First-principles data

With r2SCAN meta-GGA, we obtain for Nd3Cu4Ge4 [Immm] a bulk modulus of 98 GPa.
With PET-OMat-S (machine-learned potential), we obtain for Cd$_{5}$Y [No. 65] a bulk modulus of 50 GPa.
Calculations on CaGeF$_{6}$ [No. 225] with SevenNet-0 (machine-learned potential) yield a bulk modulus of 56 GPa.
Calculations on GeTe$_{2}$ [No. 14] with r2SCAN+rVV10 yield a bulk modulus of 15 GPa.